DFT results

According to r²SCAN, Ga$_{2}$Ir$_{2}$CoCrTi$_{2}$ (P$\bar{4}$m2) has an absorption cross section per particle volume (C$_{abs}$/V) for a small sphere immersed in water, 400 to 700 nm of 6.9 μm²/μm³ and an absorption cross section per particle volume (C$_{abs}$/V) for a small sphere immersed in water, 700 to 1350 nm of 2.8 μm²/μm³. At the r²SCAN level, La3Ge5 (Cmcm) shows an absorption cross section per particle volume (C$_{abs}$/V) for a small sphere immersed in water, 400 to 700 nm of 12 μm²/μm³ and an absorption cross section per particle volume (C$_{abs}$/V) for a small sphere immersed in water, 700 to 1350 nm of 6.0 μm²/μm³. According to r²SCAN, Ga$_{6}$PtLa (P4/mmm) has an absorption cross section per particle volume (C$_{abs}$/V) for a small sphere immersed in water, 400 to 700 nm of 12 μm²/μm³ and an absorption cross section per particle volume (C$_{abs}$/V) for a small sphere immersed in water, 700 to 1350 nm of 5.0 μm²/μm³. According to r²SCAN, cubic Laves phase Pt$_{2}$Ca has an absorption cross section per particle volume (C$_{abs}$/V) for a small sphere immersed in water, 400 to 700 nm of 19 μm²/μm³ and an absorption cross section per particle volume (C$_{abs}$/V) for a small sphere immersed in water, 700 to 1350 nm of 4.9 μm²/μm³. At the r²SCAN level, In$_{2}$AgTi (P4/mmm) shows an absorption cross section per particle volume (C$_{abs}$/V) for a small sphere immersed in water, 400 to 700 nm of 8.9 μm²/μm³ and an absorption cross section per particle volume (C$_{abs}$/V) for a small sphere immersed in water, 700 to 1350 nm of 4.5 μm²/μm³. According to r²SCAN, Y2CoPtSi4 (Amm2) has an absorption cross section per particle volume (C$_{abs}$/V) for a small sphere immersed in water, 400 to 700 nm of 17 μm²/μm³ and an absorption cross section per particle volume (C$_{abs}$/V) for a small sphere immersed in water, 700 to 1350 nm of 7.6 μm²/μm³. At the r²SCAN level, Sc$_{4}$Y$_{2}$Ge$_{3}$O$_{2}$ (I4/mmm) shows an absorption cross section per particle volume (C$_{abs}$/V) for a small sphere immersed in water, 400 to 700 nm of 15 μm²/μm³ and an absorption cross section per particle volume (C$_{abs}$/V) for a small sphere immersed in water, 700 to 1350 nm of 6.4 μm²/μm³. At the r²SCAN level, D019 PtCo$_{3}$ shows an absorption cross section per particle volume (C$_{abs}$/V) for a small sphere immersed in water, 400 to 700 nm of 10 μm²/μm³ and an absorption cross section per particle volume (C$_{abs}$/V) for a small sphere immersed in water, 700 to 1350 nm of 3.4 μm²/μm³.